DFT results

At the r2SCAN+U shifted to the HSE06 gap level, Y₃Fe₂Ga₃O₁₂ garnet shows an onset of direct absorption at 10 per μm of 4.30 eV, a direct absorption at 589 nm of 0.00 per μm and an efficiency of an ideal solar cell 0.5 μm thick by direct absorption of 0.0 %.
At the r²SCAN level, La₂RhSi₂ [C2/m] shows a mean interband ε2 from 800 to 2500 nm of 28.
According to HSE, S on the In site in Bi₃In₅S₁₂ [C2/m] (site 2a at 0 0 0) has a transition level above valence band (+1/-1) of 0.79 eV and a transition level below conduction band (+1/-1) of 1.31 eV.
At the r²SCAN level, NaInSi₂O₆ pyroxene shows an electron mass (at 4° from the normal to the bc plane) of 0.42 m_e, an electron mass (along b) of 0.44 m_e and an electron mass (at 4° from c) of 0.48 m_e.
At the r2SCAN+U level, BaLaMnNbO₆ [P1] shows a bulk over shear modulus of 2.24, a longitudinal sound speed of 5.91 km/s, a transverse sound speed of 3.13 km/s, a mean sound speed of 3.49 km/s, a Debye temperature of 435 K and a minimum lattice thermal conductivity of 1.2 W/(m K).
At the r2SCAN+rVV10 level, Sr₆As₂PS [P2₁/c] shows a magnetisation of 0.035 T and a spin polarisation at Fermi level of 91 %.
According to r²SCAN, VPd3Pt [Cmcm] has a plasma frequency of 3.29 eV, a rms Fermi velocity of 2.65 ×10⁵ m/s, a resistivity times mean free path of 13.0 ×10⁻¹⁶ Ω m², a lowest plasma frequency of 2.40 eV, a highest plasma frequency of 3.82 eV and a resistivity times mean free path along best axis of 9.87 ×10⁻¹⁶ Ω m².
At the r2SCAN+U level, FeOsO₄ [I4₁md] (at 300 K) shows a lattice thermal conductivity (a) of 16 W/(m K), a lattice thermal conductivity (b) of 16 W/(m K) and a lattice thermal conductivity (c) of 17 W/(m K).
According to r²SCAN, RhAu₃Zn₄ [P4/mmm] has a field gradient Vzz (Rh) of 1.82 ×10²¹ V/m² and a field gradient's asymmetry (Rh) of 0.00.
At the r2SCAN + SOC level, MnPt₄Al₃ [R3̄m] shows a magnetic anisotropy constant of -0.36 MJ/m³, a magnetic anisotropy energy of -0.26 meV per magnetic atom and a spin magnetisation of 0.45 T.
At the r²SCAN level, Ir₃Sn₇ [Im3̄m] (at 300 K) shows a median free path (heat carriers) of 47 nm, a median speed (heat carriers) of 2.3 km/s and a median lifetime (heat carriers) of 13 ps.
According to GGA-PBEsol, Sr₂PtZn [Amm2] has a lowest optical phonon at the zone centre (negative if imaginary) of 77.38 cm⁻¹.
According to r2SCAN + SOC, hole-type charge carriers in Ba₃SnTeS₄ [Cmcm] has a Seebeck coefficient at 900 K (doping 1e+18 per cm³) of 750 μV/K, a Seebeck coefficient at 900 K (doping 1e+19 per cm³) of 552 μV/K, a Seebeck coefficient at 900 K (doping 1e+20 per cm³) of 353 μV/K and a Seebeck coefficient at 900 K (doping 1e+21 per cm³) of 155 μV/K.
At the r²SCAN level, ordered ZnS₀.₄Se₀.₆ [Imm2] (-1.2% uniaxial strain along [010]) shows a lowest optical phonon at the zone centre (negative if imaginary) of 55.11 cm⁻¹, a mean electronic relative permittivity of 6.011 and a long-wavelength refractive index (mean over directions) of 2.452.
At the r²SCAN level, Li₂Ge₂O₅ [Ccc2] shows a field gradient Vzz (Li) of 0.084 ×10²¹ V/m², a field gradient's asymmetry (Li) of 0.57, a quadrupole coupling size (Li) of 0.081 MHz, a highest NQR line (Li) of 0.043 MHz, a field gradient Vzz (Ge) of -9.43 ×10²¹ V/m² and a field gradient's asymmetry (Ge) of 0.36.
According to r2SCAN+rVV10, RbNaOsCl6 [C2] has a magnetic moment of 0.00 μB/atom.
At the r2SCAN+rVV10 level, C2/c SrGeO3(10-1) on Fm-3m PbSe(111) shows a work of separation of 0.403 J/m², a shortest distance across of 2.44 Å and an interface dipole of 0.309 eV.
At the HSE06+D3 level, ScW₇S₁₆ [P6̄m2] shows a volume of 17.2 Å³/atom.
According to r2SCAN+rVV10, TlGeI₃ [Pnma] has a rms displacement at 298 K (I, a) of 0.150 Å, a rms displacement at 298 K (I, b) of 0.135 Å and a rms displacement at 298 K (I, c) of 0.148 Å.
At the HSE level, RuPtO₄ [Cmmm] (at 6 GPa) shows a volume of 10.3 Å³/atom.
According to r²SCAN, LaAuGa₆ [P4/mmm] (+2% biaxial strain in the (100) plane) has a lattice constant c of 7.864 Å, a density of 7.854 g/cm³, a mean distance to the nearest neighbour of 2.658 Å, a shortest distance from Au to its first shell of neighbours of 2.621 Å, a longest distance from Au to its first shell of neighbours of 2.673 Å and a strain normal to the (100) plane of -2.650 %.
According to r²SCAN, Ca₂RhAu₃Ga₄ [P4̄m2] has a width of hyperbolic range of 0.00 eV and a mean interband ε2 from 800 to 2500 nm of 45.
According to r²SCAN, Sc₃Mo₄ [I4/mmm] has an electrons per atom (filled shells, Sc 3d) of 1.8, a band centre from the Fermi level (filled shells, Sc 3d) of -1.35 eV, an electrons per atom (filled shells, Mo 4d) of 5.4 and a band centre from the Fermi level (filled shells, Mo 4d) of -2.01 eV.
At the r²SCAN level, Y₃NiRh₂In₃ [P6̄2m] shows a mean Bader basin volume (Y) of 15.5 Å³, a mean Bader basin volume (Ni) of 17.7 Å³, a mean Bader basin volume (Rh) of 26.3 Å³ and a mean Bader basin volume (In) of 22.9 Å³.